| Compound | Space group | Functional | Result |
|---|---|---|---|
| NaAgP2S6 | C2 | HSE06 | unit-cell volume (Z = 2) 482.0 Å³ |
| titanium dioxide (TiO$_2$) | No. 15 | PET-OMat-S (machine-learned potential) | unit-cell volume 818.1 Å³; number of atoms in the cell 48 |
| Mg$_2$In$_6$Ga | No. 71 | MACE-MPA-0 (machine-learned potential) | unit-cell volume 444.0 Å³; number of formula units Z 2 |
| Ti2CrIr2NiGa2 | P-4m2 | PET-OMat-S (machine-learned potential) | unit-cell volume 111.3 Å³; number of atoms in the cell 8 |